[r²SCAN] MnNi₄P (space group Pmn2₁, #31): unit-cell volume (12 atoms) = 135.6 Å³, volume per atom = 11.30 Å³
[rigid-ion Morse (force field)] SnGeO4 (space group Pmn21): unit-cell volume (12 atoms) = 127.7 Å³
[HSE] Ta₂Pt₂SiGe (space group Pm, #6): unit-cell volume = 94.07 Å³, number of formula units Z = 1, volume per atom = 15.68 Å³
[r²SCAN+rVV10] NH₃OF₄ (space group P1, #1): unit-cell volume = 93.42 Å³, number of formula units Z = 1